DFT results

magnesium indium selenide (MgIn2Se4) in I-42m, No. 121 was studied in PET-OMat-S+D3(BJ) (machine-learned potential), where its unit-cell volume (14 atoms) equals 389.0 Å³.
AsAlNSb in P3m1 was studied in PET-OMAD-S (machine-learned potential), where its unit-cell volume equals 81.84 Å³ and its number of formula units Z equals 1.
Within r2SCAN, TaRhCoCd in I-4m2, No. 119 is found to have a unit-cell volume of 119.6 Å³ and a number of atoms in the cell of 8.
W2RuSe4 in P-1, No. 2 was studied in PBEsol, where its unit-cell volume (Z = 2) equals 290.9 Å³.
Cu2CoF5 in C2/c, No. 15 was studied in PBE+U, where its unit-cell volume (32 atoms) equals 395.2 Å³.
ZrZn6 in Fm-3m was studied in r2SCAN, where its unit-cell volume (Z = 4) equals 509.2 Å³.
Within HSEsol, RbInS2 in C2/c is found to have a unit-cell volume of 1868 Å³ and a number of atoms in the cell of 64.
Within r2SCAN, Li5Si3B12 in I-4m2, No. 119 is found to have a unit-cell volume (Z = 2) of 462.0 Å³.